Calculated properties

[r2SCAN] WSi2N4 (space group P-6m2): total spin moment per formula unit = 0.00 μB
[BEEF-vdW] Co5PtCu (space group I4mm) (remark: another spin order may be lower): total spin moment per formula unit = 8.56 μB
[r2SCAN] Cd3Co2O6 (space group C2/m): total spin moment per formula unit = 0.00 μB
[r2SCAN] Sr3Hg3Sn2 (space group Cmcm): total spin moment per formula unit = 0.00 μB
[r2SCAN] Li2BC11 (space group Pmm2): total spin moment per formula unit = 0.00 μB
[r2SCAN] MnFe3Rh4 (space group Im-3m): total spin moment per formula unit = 18.2 μB
[rev-vdW-DF2] ZrBr (space group R-3m): total spin moment per formula unit = 0.00 μB
[PBEsol+SOC] CoPt3 (space group Pmmm): total spin moment per formula unit = 2.73 μB
[PBE] CrSi (space group P2_13): total spin moment per formula unit = 0.31 μB
[AM05] Mn3Ge (space group P6_3/mmc): total spin moment per formula unit = 4.36 μB
[r2SCAN] WCo7 (space group P-6m2): total spin moment per formula unit = 8.78 μB
[r2SCAN] CoPt2Ni9 (space group P-3m1) (remark: another spin order may be lower): total spin moment per formula unit = 9.77 μB
[PBE] Ca2PtO4 (space group Pbam): total spin moment per formula unit = 0.00 μB
[MS-B86bl] Mn2IrGe (space group P4/mmm) (remark: other calculations of this phase find no net moment): total spin moment per formula unit = 6.87 μB
[PBEsol] GeAsH (space group P3m1): total spin moment per formula unit = 0.00 μB
[r2SCAN] Na7Pd2As (space group C2/m): total spin moment per formula unit = 0.00 μB
[r2SCAN+rVV10] Co3In2P4 (space group P-4m2) (remark: the magnetic order is undecided): total spin moment per formula unit = 1.38 μB
[r2SCAN] InGeSi (space group I4/mmm): total spin moment per formula unit = 0.00 μB
[r2SCAN+rVV10] PdPt2In2Ga (space group Cmmm): total spin moment per formula unit = 0.00 μB
[PBEsol] NdCoAl4 (space group Pmma) (remark: other calculations of this phase find no net moment): total spin moment per formula unit = 3.30 μB
[r2SCAN] NbMnIr (space group Imma): total spin moment per formula unit = 0.00 μB
[r2SCAN+rVV10] Bi2MgO4 (space group C2/m): total spin moment per formula unit = 0.00 μB
[PBEsol] MnCo3 (space group P6_3/mmc): total spin moment per formula unit = 0.10 μB
[r2SCAN] Rb2NbBr6Cl (space group Fd-3m): total spin moment per formula unit = 0.00 μB
[r2SCAN] CuPt-type InGaP2: total spin moment per formula unit = 0.00 μB
[r2SCAN] MnVFe16Pd6 (space group Fmmm) (remark: doubtful; another spin order may be lower): total spin moment per formula unit = 48.34 μB
[r2SCAN+rVV10] CdAl2GeAs4 (space group I-4): total spin moment per formula unit = 0.00 μB
[LDA+U+SOC] UO2Br (space group Cmcm) (remark: other calculations of this phase find no net moment): total spin moment per formula unit = 0.72 μB
[r2SCAN+U] Ba2La2Cu2Fe2O11 (space group P4mm): total spin moment per formula unit = 6.00 μB
[r2SCAN] Rb2Ag4Co2O5 (space group P2_1/c): total spin moment per formula unit = 0.00 μB
[HSE06] LaYI3Br3 (space group R3): total spin moment per formula unit = 0.00 μB
[r2SCAN] Ti4Au5C3 (space group P-3m1): total spin moment per formula unit = 0.00 μB